## LaFe2P2 (space group I4/mmm)
DFT (r2SCAN) results
maximum atomic magnetic moment μ_max: 2.35 μ_B
saturation magnetisation μ_0M_s: 0.00 T
magnitude of the spin polarization at the Fermi level: 0.00 %
min(E_non-FM) − E_FM: -111 meV per magnetic atom

## CaMn(CO3)2 (space group R-3)
r2SCAN+rVV10 results
density: 3.24 g/cm³
decomposition energy ΔE_d (compound minus competing phases): 4 meV/atom
energy of cohesion: 5.95 eV/atom
measured: density 3.12 g/cm³ (kutnahorite, dolomite type, specific gravity)

## KCaAsS4 (space group P21/m)
r2SCAN+rVV10 results
distance to the convex hull: 0.0 meV/atom
energy of cohesion: 3.81 eV/atom
density: 2.64 g/cm³

## NiFeO3 (space group R3), at 300 K
r2SCAN+U results
third- to second-order force ratio F_3/F_2 in percent at classical thermal displacements: 17
Γ_4ph as a percentage of Γ_total for heat-carrying phonons: 3
tunnelling contribution as a percentage of thermal conductivity: 3

## Ti3Au4Al2 (space group P-3m1)
DFT (r2SCAN) results
interband contribution to ε_2 at 0.5 eV: 43
interband contribution to ε_2 at 0.75 eV: 36
interband contribution to ε_2 at 1 eV: 31
interband contribution to ε_2 at 1.25 eV: 31
interband contribution to ε_2 at 1.5 eV: 28
interband contribution to ε_2 at 2 eV: 20

## Hf2ZrN4 (space group Cmcm)
DFT (r2SCAN) results
n(Hf 5d) per atom summed over filled states: 2.0
normalized first moment of the occupied Hf 5d projected density of states about the VBM: -3.59 eV
n(Zr 4d) per atom summed over filled states: 2.0
normalized first moment of the occupied Zr 4d projected density of states about the VBM: -3.37 eV
n(N 2p) per atom summed over filled states: 4.2
normalized first moment of the occupied N 2p projected density of states about the VBM: -2.94 eV

## Y3RuIn3Si2 (space group P-62m)
DFT (r2SCAN) results
density of states at the Fermi level: 0.32 per eV per atom

## PtSnO4 (space group I41md)
DFT (r2SCAN) results
maximum directional lattice thermal conductivity at 300 K from the Boltzmann transport equation with r2SCAN: 24.82 W/(m·K)

## MgAgAu (space group Imm2)
DFT (r2SCAN) results
unscreened free-carrier plasma energy ħω_p: 8.26 eV
smallest eigenvalue of the unscreened plasma frequency tensor: 8.02 eV
−ε′/ε″ (633 nm): 4.0
total solar absorptance of an opaque surface: 16 %
VLT (10 nm film): 47 %
width of the energy range where the principal components of Re ε differ in sign: 0.00 eV

## CsBiCuBr6 (space group P1)
r2SCAN+rVV10 shifted to the HSE06 gap results
computed blueshift of the absorption onset from the bandgap: 0.16 eV
energy at which direct absorption first reaches 10 per micrometre: 2.00 eV
coefficient of direct absorption for 589 nm light: 12 per μm
ideal solar cell efficiency for a 0.5 μm thick absorber with direct absorption only: 24.8 %

## Cs2Sc2HfSe6 (space group C2/m)
r2SCAN+rVV10 shifted to the HSE06 gap results
computed blueshift of the absorption onset from the bandgap: 0.79 eV
energy at which direct absorption first reaches 10 per micrometre: 2.87 eV
coefficient of direct absorption for 589 nm light: 0.00 per μm
ideal solar cell efficiency for a 0.5 μm thick absorber with direct absorption only: 4.8 %

## Li2LuBiTe4 (space group P2/m)
hybrid DFT (HSE06) results
remark: without LO-TO splitting
maximum zone-center phonon frequency (no LO-TO splitting): 200 1/cm

## (2 1 1)-oriented MgAl2GeAs4 surface (space group I-42m)
DFT (r2SCAN) results
surface energy: 0.9 J/m^2

## Cs2SnI2Cl4 (space group I4/mmm)
r2SCAN+rVV10 results
hole effective mass m_h* in the (001) plane: 2.1 m₀
m_h* (∥ c): 0.92 m₀

## Ba3SiO (space group Imma), neutral oxygen monovacancy (V_O), simulation box of 30 atoms
HSE03 results
remark: doubtful
net magnetic moment of the simulation cell (spin only): 0.500 μ_B
highest spin moment of any atom: 0.014 μ_B

## ZrMo3Se2Te6 (space group P3m1)
rVV10 results
heat of formation: -0.4 eV/atom